First-principles data

crystal  space group  system  method  computed energy band gap [eV]
BiSbAs2  R3m  +1% uniaxial strain along [1-100]  LDA  0.0
CaMgGe  Pnma  (100) surface, 7.4 Å film  GW (G₀W₀@r2SCAN)  0.3